First-principles data

Task: estimate the r2SCAN+rVV10 result for Bi8Ge7TcTe20 (space group P1).
Answer: conventional cell volume (Z = 1) 1117 Å³

Q: What does DFT-LDA give for HfZrO4 (space group P-4m2)?
A: The unit cell volume is 64.24 Å³ and the number of atoms in the cell is 6.

Task: estimate the PET-OMAD-S (machine-learned potential) result for InAl2Sb3 (space group P3m1).
Answer: conventional cell volume (6 atoms) 185.0 Å³

Q: What does r²SCAN give for HfSiC<sub>2</sub> (space group P3m1, no. 156)?
A: The volume of the unit cell is 209.4 Å³ and the number of atoms in the cell is 16.

Q: What does GGA-PBE give for cubic CdS (space group F-43m, no. 216)?
A: The unit cell volume (Z = 4) is 208.8 Å³.

Q: What does GGA-PBEsol give for WMo<sub>3</sub>N<sub>4</sub> (space group P2/m, no. 10)?
A: The unit cell volume is 78.56 Å³, the number of formula units Z is 1 and the volume per atom is 9.819 Å³.

Q: What does PET-OMat-S (machine-learned potential) give for Cs2MoBr6 (space group P-3m1)?
A: The volume of the unit cell is 341.2 Å³ and the number of atoms in the cell is 9.

Q: What does GGA-PBEsol give for TiAlCo<sub>2</sub> (space group P4/mmm, no. 123)?
A: The volume of the conventional unit cell (4 atoms) is 47.83 Å³ and the volume per atom is 11.96 Å³.